Computed values

delafossite CuGaO2 [R-3m] by r²SCAN+rVV10 => total spin moment per formula unit 0.00 μB
tetragonal W7ReSi4 [P4/mmm, No. 123] by DFT (r2SCAN) => total spin moment 0.00 μB per formula unit
orthorhombic Ag5Si2 [Cmcm, No. 63] by DFT (r2SCAN) => total magnetic moment per formula unit 0.00 μB
Pr3Sn [Pm-3m] by hybrid DFT (HSE06) (remark: other calculations of this phase find no net moment) => total moment μ_tot 8.26 μB per formula unit